Compound	Space group	Case	Method	Remark	m_e* [m0]	experiment
monoclinic thallium thulium bismuth telluride Tl3TmBi2Te6	No. 12	-	r2SCAN+rVV10	-	0.26	-
rhombohedral potassium iridium sulfide KIrS2	No. 166	-	DFT-PBEsol	-	0.38	-
monoclinic sodium lithium platinum oxide Na3LiPt2O6	No. 12	-	DFT-r2SCAN	-	1.50	-
monoclinic H2TeNF5	No. 4	at 1.5 GPa	r2SCAN+D3(BJ)	-	0.88	-
rhombohedral K3SbSe4	No. 161	-	r2SCAN+rVV10	-	0.77	-
monoclinic cesium rubidium molybdenum sulfide CsRbMoS4	No. 11	-	r2SCAN+rVV10	-	2.80	-
monoclinic thallium lithium cadmium oxide TlLiCd3O4	No. 8	-	DFT (LDA)	-	0.55	-
orthorhombic Cu2CaGeS2Te2	No. 42	-	DFT-HSE06	-	0.53	-
CrO(PO4)	Cc	-	r2SCAN+U	-	49.00	-
In2O3	C2/m	at 10 GPa	DFT-r2SCAN	-	0.18	In2O3 (cubic, Ia-3) at ambient pressure: electron mass = 0.3 m_e
scheelite-type HfGeO4	-	-	MS2	-	0.78	-
rhombohedral K3Pu3GeS8	No. 166	-	r2SCAN+rVV10	-	15.00	-
orthorhombic Sr2GeO4	No. 70	-	DFT-PBEsol	-	0.39	-
C12H20N6O8S2Zn	C2/m	-	r2SCAN+rVV10	-	4.60	-
triclinic C10H22MnN4O16P4	No. 2	at 2.5 GPa	SOGGA	doubtful	6.26	-
tetragonal BaHAt	No. 129	-	r2SCAN+SOC	-	0.50	-
trigonal CsCrTe2O8	No. 147	-	DFT-r2SCAN	-	0.70	-
Cd5BeSSe5	P3m1	-	GLLB-SC	-	0.13	-
monoclinic rubidium cadmium manganese bromide RbCdMnBr5	No. 15	-	r2SCAN+U+rVV10	-	0.51	-
LiInZrSe3	P21/m	-	r2SCAN+rVV10	-	0.89	-
monoclinic C14H12CuN4O4	No. 15	-	r2SCAN+rVV10	-	37.00	-
monoclinic protactinium tin bromide PaSn2Br8	No. 12	-	r2SCAN+rVV10	-	27.00	-
MgZn4Te4S	I-4	-	DFT-PBEsol	-	0.11	-
triclinic actinium manganese tin oxide AcMn2SnO6	No. 1	-	r2SCAN+U	-	6.60	-
monoclinic lanthanum thulium sulfide LaTm3S6	No. 11	-	DFT-r2SCAN	-	0.70	-
monoclinic calcium lanthanum silver selenide CaLaAgSe3	No. 11	-	WC	-	0.50	-
cubic protactinium iron phosphide PaFe4P12	No. 204	-	DFT-r2SCAN	-	3.40	-
triclinic PbV2(P2O7)2	No. 2	-	r2SCAN+U	-	19.00	-
SnHgZn2S4	I-42m	-3% biaxial strain in the (001) plane	DFT-HSE06	doubtful: two programs disagree under PBEsol	0.37	-
orthorhombic Na2HgBrCl3	No. 38	-	DFT (LDA)	-	0.36	-
(NH4)2HPO3·H2O	P21/c	-	r2SCAN+rVV10	-	1.10	-
TeSe3O8	Pm	-	HSE06+D3(BJ)	doubtful	1.29	-